Computed values

Ba2CaNAs [P4/mmm]; PET-OMat-S (machine-learned potential); conventional cell volume (5 atoms): 146.9 Å³; volume per atom: 29.38 Å³
monoclinic Ca₃N₄ [C2/m, monoclinic]; r2SCAN; cell volume V: 429.2 Å³; number of formula units Z: 4
monoclinic LiAuS₂ [C2/m, monoclinic]; r2SCAN; unit cell volume: 155.1 Å³; number of atoms in the cell: 8
monoclinic TaWS₃Se [Pm, monoclinic]; vdW-DF2; cell volume V (Z = 1): 130.0 Å³
monoclinic WReS₄ [P2₁/m, monoclinic]; rev-vdW-DF2; volume of the unit cell: 219.7 Å³; number of atoms in the cell: 12
rhombohedral KPt₂Se₃ [R3̄m, rhombohedral]; r2SCAN; cell volume V (hexagonal axes, 36 atoms): 926.5 Å³
cubic Ca₃Sc₂Ti₃O₁₂ [Ia3̄d, cubic]; r2SCAN; unit cell volume (Z = 8): 2034 Å³
trigonal AuAgCo₆In₄ [P3m1, trigonal]; r2SCAN; unit cell volume: 186.0 Å³; number of formula units Z: 1
dolerophanite (Cu₂O(SO₄)); revPBE; unit cell volume (32 atoms): 422.1 Å³
orthorhombic NbTi₂Al₆ [C222, orthorhombic]; PBEsol; cell volume V (Z = 2): 297.4 Å³
scheelite-type CaMoO4 [I41/a]; PET-MAD (a learned potential that was trained on r2SCAN), at its own relaxed structure and not DFT's; volume of the unit cell: 311.5 Å³; number of formula units Z: 4; volume per atom: 12.98 Å³
rhombohedral Pb₆SnAs₇ [R3̄, rhombohedral]; r2SCAN; volume of the unit cell (hexagonal axes, 42 atoms): 1089 Å³; volume per atom: 25.94 Å³
t-Na₃SbS₄; PBE+D3; conventional cell volume: 353.0 Å³; number of atoms in the cell: 16
tetragonal Rh₂UO₆ [P4₂/mnm, tetragonal]; HSE06; volume of the unit cell (18 atoms): 209.5 Å³
tetragonal Ag₂ZnSnTe₄ [I4̄, tetragonal]; PBEsol; unit-cell volume: 498.5 Å³; number of formula units Z: 2
NbIrSi [F-43m]; r2SCAN+SOC; cell volume: 209.1 Å³; number of formula units Z: 4
monoclinic NaSrCu₂ScZrSe₆ [P2₁, monoclinic]; r2SCAN; unit cell volume (24 atoms): 538.6 Å³
cubic Sc₂Ge₂O₇ [Fd3̄m, cubic]; HSE06; cell volume (88 atoms): 881.8 Å³
hexagonal GaP [P6₃/mmc, hexagonal]; r2SCAN; volume of the unit cell: 67.64 Å³; number of formula units Z: 2; volume per atom: 16.91 Å³
orthorhombic Sc₅As₄Se [Immm, orthorhombic]; r2SCAN+rVV10; unit cell volume: 405.6 Å³; number of formula units Z: 2
CaTiIrGa [F-43m]; HSE06; volume of the conventional unit cell (16 atoms): 264.0 Å³
tetragonal Mn₂NH [P4/mmm, tetragonal]; r2SCAN; cell volume V: 34.56 Å³; number of formula units Z: 1; volume per atom: 8.640 Å³
CsRbIn2Br6 [Cm]; r2SCAN; unit-cell volume: 864.5 Å³; number of atoms in the cell: 20
tetragonal Ba₃Y₂O₅Cl₂ [I4/mmm, tetragonal]; r2SCAN; unit cell volume: 487.4 Å³; number of atoms in the cell: 24
orthorhombic CaCN₂ [Pnma, orthorhombic]; r2SCAN; unit-cell volume (16 atoms): 224.6 Å³
rhombohedral Pt₃Se₂I₂ [R3m, rhombohedral]; PBE; cell volume V (hexagonal axes): 929.0 Å³; number of formula units Z: 3
cubic HgIn₂S₄ [Fd3̄m, cubic]; r2SCAN+rVV10; volume of the unit cell: 1293 Å³; number of formula units Z: 8
orthorhombic α-CuSCN; r2SCAN+D3; cell volume V: 504.6 Å³; number of atoms in the cell: 32
trigonal Ta₃Nb₃C₂N [P3, trigonal]; PET-MAD-S 1.6 (machine-learned potential); conventional cell volume: 123.7 Å³; number of formula units Z: 1
tetragonal Ti₂Mo₂Ru [I4/mmm, tetragonal]; r2SCAN; unit cell volume (10 atoms): 151.7 Å³; volume per atom: 15.17 Å³
RuCo5Cu2 [Immm]; PBEsol; unit cell volume: 176.3 Å³; number of formula units Z: 2
trigonal InGaSeTe [P3m1, trigonal]; PBEsol; unit cell volume: 120.3 Å³; number of formula units Z: 1